Calculated properties

Calculations on tetragonal Au1 Ga1 Pd2 (space group P4/mmm, no. 123) with r2SCAN meta-GGA yield a Ga NQCC (absolute value) of 6.68 MHz and a highest ν_NQR(Ga) of 3.34 MHz.